compound; space group; method; result
Cd2MgSe3; I-4m2; DFT (PBEsol); "volume of the conventional unit cell 330.1 Å³; number of formula units Z 2; volume per atom 27.51 Å³"
Ge2Si3; C2/m; DFT (PBEsol); "volume of the conventional unit cell 423.3 Å³; number of atoms in the cell 20"
In4NP2Sb; P3m1; DFT (r2SCAN); volume of the conventional unit cell (Z = 1) 200.8 Å³
LuFe10Si2; Immm; DFT (r2SCAN); "volume of the conventional unit cell 330.7 Å³; number of atoms in the cell 26"
Mg14SiBi; Amm2; SevenNet-l3i5 (machine-learned potential); "volume of the conventional unit cell 733.0 Å³; number of atoms in the cell 32"
HfZrGe2S8; P2; DFT (PBE); "volume of the conventional unit cell 314.5 Å³; number of atoms in the cell 12"
Cu3Ni; Pm-3m; DFT (PBE); "volume of the conventional unit cell 46.60 Å³; number of atoms in the cell 4"
CdZn2O3; P3m1; PET-OMat-S+D3(BJ) (machine-learned potential); "volume of the conventional unit cell 80.94 Å³; number of formula units Z 1"